Calculated properties

trigonal HfZr2VN4 (P3m1, No. 156)
functional: PET-OMat-S (machine-learned potential)
conventional cell volume: 89.20 Å³
number of atoms in the cell: 8
volume per atom: 11.15 Å³

wurtzite ZnS (P63mc)
functional: PET-OMAD-S (machine-learned potential)
conventional cell volume: 76.91 Å³
number of formula units Z: 2